Simulation summary

MACE-MPA-0 (machine-learned potential) predicts that Ge [P43212] has a volume of the conventional unit cell (12 atoms) of 263.5 Å³. GGA-PBEsol gives Mo2TiHfO10 [P-1, triclinic] a volume of the conventional unit cell of 221.5 Å³ and a number of atoms in the cell of 14. HISS predicts that MnMoV2 [P4/mmm, tetragonal] has a volume of the conventional unit cell of 51.13 Å³ and a number of atoms in the cell of 4. r2SCAN+D4 gives AlB2N3 [P63mc, hexagonal] a volume of the conventional unit cell (Z = 2) of 88.48 Å³ and a volume per atom of 7.373 Å³. HSE06+D3 predicts that EuB2O3F2 [P321, trigonal] has a volume of the conventional unit cell (Z = 1) of 76.64 Å³ and a volume per atom of 9.580 Å³. GGA-PBEsol gives K2GaF5 [P4/mmm] a volume of the conventional unit cell of 136.2 Å³ and a number of atoms in the cell of 8. HSE gives Sn4AuNi [P4/mmm, tetragonal] a volume of the conventional unit cell of 135.7 Å³ and a number of atoms in the cell of 6. r²SCAN predicts that La2NiGe3 [Fmmm] has a volume of the conventional unit cell of 1071 Å³ and a number of formula units Z of 8. r²SCAN predicts that VTiC2 [Fd-3m, cubic] has a volume of the conventional unit cell of 606.1 Å³, a number of formula units Z of 16 and a volume per atom of 9.470 Å³. r²SCAN predicts that YIrB [I41md] has a volume of the conventional unit cell (Z = 4) of 196.1 Å³. GGA-PBEsol gives ordered Ga0.5Al1.5O3 [Cm, monoclinic] a volume of the conventional unit cell of 193.3 Å³ and a number of atoms in the cell of 20. r²SCAN predicts that Co10ScLa [Pmmm, orthorhombic] has a volume of the conventional unit cell (Z = 1) of 166.4 Å³. PET-OMat-S (machine-learned potential) gives Zn3AuIr2 [P4/mmm, tetragonal] a volume of the conventional unit cell of 87.79 Å³ and a number of atoms in the cell of 6. PBE+U gives Fe11NaO17 [Cm, monoclinic] a volume of the conventional unit cell of 749.4 Å³ and a number of formula units Z of 2. GGA-PBE gives Pd2LaAs2 [I4/mmm, tetragonal] a volume of the conventional unit cell of 199.9 Å³ and a number of formula units Z of 2. BLYP gives layered CoLiO2 a volume of the conventional unit cell (hexagonal axes, 12 atoms) of 102.7 Å³ and a volume per atom of 8.557 Å³.